At the MACE-MPA-0 (machine-learned potential) level, In4BAs3Sb2 (Cm) shows a unit cell volume (Z = 2) of 569.1 Å³.
According to r2SCAN+U, Mn1 Nb2 O8 Zr1 (P2) has a unit cell volume (Z = 1) of 143.0 Å³.
According to PET-OMat-S (machine-learned potential), beta-brass (CuZn) (Pm-3m) has a unit cell volume of 25.92 Å³, a number of atoms in the cell of 2 and a volume per atom of 12.96 Å³.
According to PBEsol+D3(BJ), Bi4 Sb2 Se3 (P-3m1) has a unit cell volume (Z = 1) of 251.9 Å³.